Simulation summary

We ran r²SCAN on ThPt₂ [I4/mmm] and found that its unit-cell volume (12 atoms) is 252.6 Å³. When ZrAgGa [F4̄3m] is calculated with r²SCAN, the unit cell volume (Z = 4) is 244.5 Å³. When LiPt₃B [P6/mmm] is calculated with GGA-PBEsol, the unit cell volume is 141.2 Å³ and the number of atoms in the cell is 10. We ran r²SCAN on hexagonal close-packed Ag and found that its unit cell volume (2 atoms) is 34.69 Å³. When CsCl-type IrGa [Pm3̄m] is calculated with DFT-LDA, the volume of the conventional unit cell is 27.16 Å³ and the number of formula units Z is 1. When TiPtAg [I4mm] is calculated with PET-OMat-S (machine-learned potential), the unit cell volume is 98.99 Å³ and the number of atoms in the cell is 6. When SnPbGe₂ [R3m] is calculated with GGA-PBE, the volume of the unit cell (hexagonal axes) is 383.2 Å³ and the number of atoms in the cell is 12. We ran GGA-PBEsol on AgCu7 [P2/m] and found that its volume of the conventional unit cell is 96.28 Å³ and its number of formula units Z is 1. We ran PET-MAD-S 1.6 (machine-learned potential) on CdHgZnTe₃ [Imm2] and found that its conventional cell volume (12 atoms) is 395.2 Å³. We ran GGA-PBEsol on FeAu₉Zn₂ [P4/mmm] and found that its unit cell volume is 196.2 Å³ and its number of atoms in the cell is 12. When Pb₃YTe₄ [Cmmm] is calculated with r²SCAN, the cell volume (16 atoms) is 549.6 Å³. We ran DFT-LDA on CaSnSiO₅ [C2/c] and found that its unit cell volume (32 atoms) is 377.7 Å³.